With HSE06+D3, we obtain for calcium cadmium arsenide (Ca₂CdAs₂) (space group Cmc2₁) a unit cell volume of 475.2 Å³ and a number of atoms in the cell of 20.
Calculations on lead indium neptunium bromide (PbIn₂NpBr₈) (space group P2/m) with r2SCAN+U yield a unit-cell volume of 468.6 Å³, a number of atoms in the cell of 12 and a volume per atom of 39.05 Å³.
Calculations on SrGaSiH (space group P3m1) with PET-OMAD-S (machine-learned potential) yield a unit cell volume (4 atoms) of 72.13 Å³ and a volume per atom of 18.03 Å³.
With DFT (PBE), we obtain for samarium praseodymium vanadium germanide (SmPrV₄Ge₄) (space group P4/mmm) a volume of the unit cell (Z = 1) of 183.3 Å³.
Calculations on intermetallic Zr₂RhHg (space group P4/mmm) with DFT-LDA yield a unit cell volume of 73.05 Å³ and a number of atoms in the cell of 4.
Calculations on sodium lithium indium telluride (NaLiIn₂Te₂) (space group P-3m1) with PET-OMat-S (machine-learned potential) yield a unit cell volume of 178.4 Å³ and a number of atoms in the cell of 6.
With GFN1-xTB (tight binding), we obtain for AlB₄N₅ (space group I-4m2) a unit cell volume (Z = 2) of 138.1 Å³.
Calculations on MnAs₂O₆ (space group P-31m) with r2SCAN+U yield a cell volume V of 94.41 Å³ and a number of atoms in the cell of 9.
Calculations on Cd₂CoAs₂O₈ (space group P-1) with DFT (PBEsol) yield a cell volume of 169.5 Å³, a number of atoms in the cell of 13 and a volume per atom of 13.04 Å³.
With r2SCAN meta-GGA, we obtain for yttrium ruthenium cadmium hydride (YRuCdH₆) (space group R3m) a unit cell volume (hexagonal axes, Z = 3) of 259.5 Å³ and a volume per atom of 9.610 Å³.
Calculations on intermetallic HfIrNi (space group Cmcm) with DFT (PBEsol) yield a cell volume (Z = 4) of 184.3 Å³.
With r2SCAN meta-GGA, we obtain for gallium niobium oxide (GaNb₂O₅) (space group P-1) a volume of the unit cell (Z = 2) of 267.7 Å³.
With HSE06 hybrid DFT, we obtain for MgAu₂SiS₂Se₂ (space group C2) (remark: doubtful: it relaxed to a cell whose proportions differ from the given one's by over 8%) a cell volume (Z = 2) of 398.0 Å³ and a volume per atom of 24.87 Å³.
With MACE-MPA-0 (machine-learned potential), we obtain for IrCu (space group P4/mmm) a unit-cell volume of 26.61 Å³, a number of atoms in the cell of 2 and a volume per atom of 13.31 Å³.
Calculations on Ga2BP3 (space group I-4m2) with DFT (PBEsol) yield a cell volume V of 203.5 Å³, a number of atoms in the cell of 12 and a volume per atom of 16.96 Å³.
Calculations on intermetallic Hf₃Ag (space group P4/mmm) with optPBE-vdW yield a unit cell volume (4 atoms) of 84.28 Å³.
With DFT (PBE), we obtain for intermetallic LiPd₇ (space group Fm-3m) a unit cell volume of 478.7 Å³ and a number of formula units Z of 4.
With MACE-MPA-0+D3(BJ) (machine-learned potential), we obtain for Ga2TeSe (space group R3m) a cell volume (hexagonal axes) of 323.5 Å³ and a number of atoms in the cell of 12.
With r2SCAN+D3(BJ), we obtain for TeO2 (space group C2) a unit cell volume (12 atoms) of 181.4 Å³.
Calculations on SnSi₄C (space group Cm) with PET-OMat-S (machine-learned potential) yield a conventional cell volume of 228.5 Å³ and a number of formula units Z of 2.
With r2SCAN meta-GGA, we obtain for EuZr6WO16 (space group I-4m2) a conventional cell volume of 548.6 Å³, a number of formula units Z of 2 and a volume per atom of 11.43 Å³.
Calculations on Na₄NiOF₄ (space group P4/nmm) with r2SCAN meta-GGA yield a conventional cell volume of 225.0 Å³ and a number of formula units Z of 2.
With r2SCAN meta-GGA, we obtain for Cu₃MoAsSe₃ (space group Pma2) a unit-cell volume of 697.0 Å³, a number of formula units Z of 4 and a volume per atom of 21.78 Å³.
With r2SCAN+D4, we obtain for lithium silver telluride (Li₂Ag₄Te₃) (space group P3m1) a cell volume of 215.5 Å³, a number of atoms in the cell of 9 and a volume per atom of 23.94 Å³.
Calculations on intermetallic Ni₂Pt (space group I4/mmm) with r2SCAN meta-GGA yield a conventional cell volume of 221.2 Å³ and a number of formula units Z of 6.
With OFR2, we obtain for Au (space group R-3m) a cell volume V (hexagonal axes, 9 atoms) of 154.6 Å³.
Calculations on C3H3S2Br (space group Fmm2) with r2SCAN+D4 yield a unit cell volume (Z = 4) of 616.7 Å³ and a volume per atom of 17.13 Å³.
With r2SCAN+rVV10, we obtain for Zr₂SiTe₂ (space group R-3m) a cell volume (hexagonal axes) of 383.7 Å³ and a number of atoms in the cell of 15.
With r2SCAN meta-GGA, we obtain for potassium manganese chromium fluoride (K₂MnCrF₆) (space group I4/mmm) a unit cell volume (Z = 4) of 580.4 Å³ and a volume per atom of 14.51 Å³.
With HSE06 hybrid DFT, we obtain for NaLa(CO₃)₂ (space group Pmc2₁) a unit cell volume (Z = 2) of 261.0 Å³.
Calculations on Au₂HgSiS₃Se (space group Cm) with BEEF-vdW (remark: doubtful: it relaxed to a cell whose proportions differ from the given one's by over 8%) yield a unit cell volume (Z = 2) of 417.0 Å³.
With mBEEF, we obtain for K₂ZnSiS₄ (space group I-4) a unit cell volume (Z = 2) of 401.6 Å³.